{"compound": "wurtzite gallium mononitride", "system": "F–Ge complex (Fᵢ–Ge_Ga)", "method": "r2SCAN", "remark": "F_i can rearrange into a lower defect", "pairing energy (positive means attraction) for Ge_Ga (q = +1) + Fᵢ (q = +1) -> (Ge_Ga-Fᵢ) (q = +2) [eV]": -0.55, "pairing energy (positive means attraction) for Ge_Ga (q = +1) + Fᵢ (q = -1) -> (Ge_Ga-Fᵢ) (q = 0) [eV]": 0.46}
{"compound": "tetragonal Pd₄Si", "space_group": "#125", "method": "r2SCAN", "interband contribution to ε2 at 3 eV": 10, "interband contribution to ε2 at 5 eV": 6.1}
{"compound": "tetragonal Ag₂CdSnPo₄", "space_group": "#121", "method": "r2SCAN+rVV10", "theoretical density [g/cc]": 7.31, "E_hull (compound itself excluded from the hull) [meV/atom]": 78, "cohesion energy [eV atom⁻¹]": 2.65, "total density of states (TDOS) at EF [per eV per atom]": 0.04}
{"compound": "non-crystalline Al₂MgO₄", "system": "Ag in an interstitial position", "method": "HSE06", "remark": "this method missed its lab check; a learned potential made the glass; only 3 of 6 sites gave a value; often inside a band", "standard deviation of the site distribution of vertical levels for the +1 to +2 transition, referenced to the valence band top [eV]": 0.07}
{"compound": "orthorhombic InGaN₂ (100) [wurtzite (11-20)]/tetragonal CdGeAs₂ (100) interface", "method": "r2SCAN+rVV10", "work of interfacial separation [J m⁻²]": 1.52, "closest atomic contact across the interface [Å]": 1.86, "interfacial dipole energy [eV]": 0.11}
{"compound": "rhombohedral PbCd₅Te₆", "space_group": "#146", "method": "AM05", "V/N [Å3/atom]": 36.5}
{"compound": "trigonal Ru₂BiO₆", "space_group": "#162", "method": "PBEsol+DMFT", "computed Eg [eV]": 0.00}
{"compound": "rhombohedral Ba₃LaScS₆", "space_group": "#167", "method": "r2SCAN+rVV10", "√⟨u_c²⟩ of S at 298 K [Å]": 0.090, "u_rms,⊥c(S, 298 K) [Å]": 0.099}